Crystal; Symmetry; Theory; Inverse volume compressibility [GPa]
MoNb15O40F; #5; r²SCAN; 166
kukharenkoite-(La) (Ba2LaC3O9F); -; r²SCAN; 69.8